Cs2AgGe3Sb (P2_13); r2SCAN; total spin moment: 0.00 μB/formula unit
V2CN (P6_3/mmc); r2SCAN; total magnetic moment per formula unit: 0.00 μB
NaLaMgWO6 (C2/m); r2SCAN; magnetic moment per formula unit: 0.00 μB
Fe3AlB (Pm-3m); LDA (remark: another spin order may be lower); net magnetic moment: 4.17 μB per formula unit
LiCa2AlAs2Se (P2/m); r2SCAN; magnetic moment per formula unit: 0.00 μB
PbBi2Nb2O9 (Cmc21); r2SCAN; net magnetic moment: 0.00 μB per formula unit
TlSrPS4 (Pnma); r²SCAN+rVV10; total spin moment: 0.00 μB per formula unit
SrCaLaFe3O9 (P3m1); PBEsol (remark: another spin order may be lower); net moment: 9.53 μB/formula unit